Computed values

tetragonal Pb₃AuBa (space group No. 107), at the lattice parameters of BaAuIn₃ by r2SCAN meta-GGA => lowest optical phonon frequency at Γ (imaginary shown as negative) 30.90 cm⁻¹
orthorhombic SnZn₅Sr₂ (space group No. 63) by r2SCAN meta-GGA => electric field gradient (EFG) V_zz at tin nuclei -10.1 ×10²¹ V/m², electric field gradient asymmetry η at the tin nucleus 0.06